Al5Mg (C2/m) by SevenNet-0 (machine-learned potential) => cell volume 208.8 Å³, number of atoms in the cell 12
Al4AsP3 (P-43m) by PBEsol => cell volume 168.8 Å³, number of formula units Z 1
CrF4Tl (P4/mbm) by r²SCAN+U => cell volume (Z = 2) 178.4 Å³
Si3Sn2 (R-3m) by PBEsol => cell volume (hexagonal axes) 765.0 Å³, number of formula units Z 6
Ba2HfO6Ti (P4/mmm) by LDA (remark: doubtful: the cells may differ in a second way, such as a distortion that only some of them made, so their differences needn't come from the stated change) => cell volume 131.8 Å³, number of atoms in the cell 10, volume per atom 13.18 Å³
Sr3O2Se (P-3m1) by LAK => cell volume 130.2 Å³, number of atoms in the cell 6, volume per atom 21.71 Å³
palladium by PBEsol => cell volume (4 atoms) 58.36 Å³
Ru4ThY (F-43m) by r2SCAN => cell volume (Z = 4) 435.6 Å³, volume per atom 18.15 Å³
CsCl-type AuMg by r2SCAN => cell volume (Z = 1) 34.81 Å³
Rh6TaV (P4/mmm) by LDA => cell volume 108.2 Å³, number of atoms in the cell 8, volume per atom 13.53 Å³
CsKSe (F-43m) by PBEsol => cell volume (Z = 4) 515.8 Å³
Ni2PdZn3 (P4/mmm) by r2SCAN => cell volume (6 atoms) 74.21 Å³